Simulation summary

Formula  Space group  System  Theory  Result  experiment
zinc-blende manganous sulfide  -  -  HSE06+D3  lattice parameter along the a axis 5.527 angstrom  a = 5.61 Å (β (red), zinc blende)
SnGeS3  P21/c  point defect Bi(S) (site 2 of 3), on 1 of 24 sublattice sites  r²SCAN+rVV10  lattice parameter along the a axis 7.416 angstrom; b lattice parameter 9.910 angstrom; lattice constant c 7.011 angstrom; avg. dopant–NN distance (2 neighbors) 2.704 angstrom; ΔV_atom/V_atom 1.893 %  -